Within r²SCAN, ScHf₂N₂ (space group #71) is found to have a plasma energy ħω_p of 4.35 eV, an RMS Fermi velocity of 4.76 ×10⁵ m/s, a ρλ of 13.5 ×10⁻¹⁶ Ω m², a lowest plasma frequency ω_p of 3.60 eV, a largest principal plasma frequency of 5.05 eV and a ρλ product along the best axis of 11.2 ×10⁻¹⁶ Ω m². The H–vacancy complex (Hᵢ–V_Ge) in alpha-quartz germanium(IV) oxide (space group #152) was studied in r²SCAN (remark: v_Ge–H_i(+1) can rearrange into a lower defect; v_Ge–H_i can rearrange into a lower defect; v_Ge can rearrange into a lower defect), where its association energy (positive = bound) for (V_Ge-Hᵢ)⁺¹ formed from V_Ge⁰ + Hᵢ⁺¹ equals 1.55 eV. Within HSE06, Mg3Si2GeP6 (space group C2) is found to have a calculated direct gap E_g,dir of 1.341 eV. SrGeN2 (space group P21/c) was studied in HSE06, where its E_form equals -0.56 eV per atom. Within r2SCAN with HSE06 band edges, N on O's site in RbSn2(PO4)3 (space group R-3) (site 18f at 0.09 0.86 0.7) is found to have a no-phonon line energy for hole trapping by the defect in charge state -1 of 3.16 eV, a Franck-Condon shift d_FC for capture of a hole by a center of charge -1 of 1.30 eV, a mean phonon energy ħω for hole capture at q = -1 of 81 meV, a lower bound to the Huang-Rhys S factor for hole capture at a centre in charge state -1 of 16.0, a crossing-point barrier for nonradiative multiphonon hole capture by the center in charge state -1 of 0.67 eV and a photoluminescence peak energy for radiative recombination of a valence-band hole with the defect in charge state -1 of 1.86 eV. Sr4Mo3O10 (space group Immm) was studied in r2SCAN+U, where its shear modulus equals 81.2 GPa, its Young's modulus (Y) equals 209 GPa, its Poisson's ratio equals 0.29, its density ρ equals 5.79 g/cc, its modulus of hydrostatic compression equals 161 GPa and its universal elastic anisotropy (A_U) equals 0.49. Within r2SCAN+rVV10, C₁₀H₈ClN (space group #29) is found to have an average Bader charge of C of 0.10 e, an average Bader charge of H of 0.06 e, an average Bader charge of N of -1.29 e and an average Bader charge of Cl of -0.24 e. the IrIn₂O₆(100) surface (space group #58) (10.0 Å thick film) was studied in MACE-MPA-0 (machine-learned potential), where its surface energy equals 0.57 J/m2. La5Pd2Au (space group I4/mcm) was studied in r²SCAN, where its J_s equals 0.073 T and its spin polarization at the Fermi level equals -12 %. Na₃Nb₂BiO₉ (space group #164) was studied in MACE-MPA-0 (machine-learned potential) (remark: without LO-TO splitting), where its highest phonon wavenumber at q = 0 (without LO–TO splitting) equals 853 1/cm. Within r2SCAN and HSE06, half-Heusler GdPtSb is found to have a highest infrared-active longitudinal optical mode frequency of 153 1/cm. Within rev-vdW-DF2, Hf₃MoS₅Te₃ (space group #156) is found to have an E_form of -1.13 eV per atom. Within r²SCAN, MgCu₂AlSi₃AsP₈ (space group #81) is found to have a magnetic moment per atom of 0.00 Bohr magnetons per atom. LaYAgAl (space group F-43m) was studied in OFR2, where its electronic DOS in a window of about ±0.2 eV centered on the Fermi energy equals 0.931 states/eV per atom and its mean carrier speed at the Fermi energy equals 2.194 10⁵ m/s. BeZn₂Te₃ (space group #156) (at 2 GPa) was studied in LDA+U (remark: without LO-TO splitting), where its highest phonon wavenumber at q = 0 (without LO–TO splitting) equals 493 1/cm. RaNiH4 (space group Cmcm) was studied in r²SCAN, where its DOS(E_F) (with SOC) equals 0.03 per eV per atom.